DFT results

| formula | symmetry | case | functional | remark | result |
|---|---|---|---|---|---|
| CuGaOS | No. 14 | - | r²SCAN | - | r²SCAN energy gap without spin-orbit interaction 0.44 eV |
| MoPt2-type VPt2(0 1 0) slab | - | - | r²SCAN | - | surface formation energy 2.19 J/m^2 |
| SmPSe4 | No. 2 | - | r2SCAN+rVV10 | 4f levels left out | calculated band-gap energy 1.47 eV |
| TaNbCAs | No. 186 | W atom occupying a Ta lattice site, site fraction 1/8 | r²SCAN | - | electronic density of states near the Fermi level (within about 0.4 eV) 0.337 states/eV per atom |
| SrY2IrO6 | P21/c | - | r²SCAN | - | elastic constant C44 52.4 GPa; elastic constant C55 55.3 GPa; elastic constant C66 38.8 GPa; elastic constant C15 1.8 GPa; elastic constant C25 -5.9 GPa; elastic constant C35 1.9 GPa |
| double perovskite Ba2CaTeO6 | - | Li atom occupying a Ca lattice site, growth conditions most conducive to defect formation | r2SCAN with HSE06 band edges | further charges may be stable | formation energy E_f of the defect with charge +1 for a Fermi level at the top of the valence band 1.17 eV; formation energy E_f of the defect with charge 0 for a Fermi level at the top of the valence band 0.95 eV; formation energy E_f of the defect with charge -1 for a Fermi level at the top of the valence band 1.76 eV |
| R-3c IrF3(10-14) on F-43m AlSb(110) | - | - | r2SCAN+rVV10 | - | work of separation 2.67 J/m^2; minimum distance across the interface d_min 1.77 Å; interface dipole barrier 1.69 eV |
| C18H16N2PtS2 | No. 9 | - | r2SCAN + SOC | - | hole-band spin splitting 17 meV; conduction-band spin splitting 5 meV; spin-splitting coefficient αCB 0.09 eV Å |
| Mg2Pt5B | No. 107 | - | r²SCAN | - | phonon energy at which the cumulative resistivity at 77 K reaches 50% of its total 9.2 meV |
| FeIn2O4 | No. 141 | - | r2SCAN+U and PBEsol+U | - | strongest IR peak position 344 1/cm; IIR of the strongest band 2464 km/mol; total infrared intensity 4663 km/mol; highest infrared-active longitudinal optical mode frequency 571 1/cm |
| Rb2PdCrS4 | Fddd | - | HSE06 | - | calculated smallest valence-to-conduction band separation at the same k-point 1.28 eV; calculated electronic band gap Eg with SOC included 1.13 eV |
| HfNH | No. 216 | 600 K | r²SCAN | - | 50% thermal conductivity accumulation frequency 111 1/cm; 90% thermal conductivity accumulation frequency 183 1/cm |